Crystal; Space group; System; Method; Remark; Result
monoclinic HfO2; P21/c; vacancy–niobium defect pair (VHf–NbHf); HSE06; "Nb_Hf–v_Hf(-4) may not be converged; Nb_Hf–v_Hf can rearrange into a lower defect"; magnetic moment (q = -4) 1 μ_B
CuLa3N; Pnma; -; r²SCAN; -; "Drude plasma frequency 2.34 eV; root mean square (RMS) electron velocity on the Fermi surface 2.93 ×10⁵ m/s; resistivity–mean free path product (ρλ) 28.2 ×10⁻¹⁶ Ω m²; minimum plasma energy ħω_p 1.99 eV; largest principal value of ωp 2.73 eV; electrical resistivity times electron mean free path (ρ·λ) for transport along the best axis 22.7 ×10⁻¹⁶ Ω m²"